DFT results

With SCAN, we obtain for orthorhombic GaBiO4 in Cmmm, no. 65 an average volume per atom of 12 Å^3/atom. Calculations on tetragonal K3TlI4 in I4/mmm, no. 139 with r2SCAN shifted to the HSE06 gap with spin–orbit coupling yield a direct-transition absorption onset at α = 1 × 10⁴ cm⁻¹ of 3.01 eV, a theoretical excess of the optical onset over the energy gap of 0.00 eV, a direct-transition absorption onset at α = 10 × 10⁴ cm⁻¹ of 3.72 eV, an optical absorption coefficient for vertical transitions at a wavelength of 589 nm of 0.00 per μm and a maximum theoretical PV efficiency for a 0.5-micrometer-thick absorber (direct absorption only) of 4.5 %. Calculations on tetragonal Mg4AlSn in P4/mmm, no. 123 with PBEsol yield an electron-phonon resistivity at 300 K of 15 micro-ohm cm. With r2SCAN with spin–orbit coupling, we obtain for free carriers (electrons) in orthorhombic magnesium selenite (MgSeO3) in Pnma, no. 62 a thermopower at room temperature for a doping level of 1e+18 cm⁻³ of -631 μV K⁻¹, a thermopower at room temperature for a doping level of 1e+19 cm⁻³ of -433 μV K⁻¹, a thermopower at room temperature for a doping level of 1e+20 cm⁻³ of -238 μV K⁻¹ and a thermopower at room temperature for a doping level of 1e+21 cm⁻³ of -75 μV K⁻¹. Calculations on Mg6RhPd in I4/mmm with r2SCAN yield a real dielectric function ε1(633 nm) of -8.7 and an imaginary part of the dielectric function at 633 nm of 14. With SOGGA, we obtain for tetragonal Zr4Ta4HgAu3 in I4mm, no. 107 an electronic density of states near the Fermi level (within about 0.4 eV) of 0.825 states/eV per atom. With r2SCAN+rVV10, we obtain for monoclinic Ba3Bi4O in P2_1/c, no. 14 a formation energy from the elements of -1.3 eV/atom. With r2SCAN, we obtain for Sc2O3 in R-3c a formation energy from the elements of -3.8 eV/atom. In the lab, Sc2O3 (Ia-3) shows a formation enthalpy of -455.4 kcal/mol (298 K).